Calculated properties

Pb$_2$W in P6$_2$22; EAM (force field) (remark: doubtful: it relaxed to a cell whose proportions differ from the given one's by over 8%); cell volume V (9 atoms): 233.5 Å³
STeV in P3m1; r2SCAN+D3(BJ); volume of the conventional unit cell: 134.1 Å³; number of formula units Z: 2
Cr$_2$RuS$_5$ in P2$_1$/c; r2SCAN+rVV10; conventional cell volume (32 atoms): 514.9 Å³
H$_2$Ni$_3$O$_{10}$RaV$_2$ in R$\bar{3}$m; r2SCAN+U; unit cell volume (hexagonal axes): 635.0 Å³; number of formula units Z: 3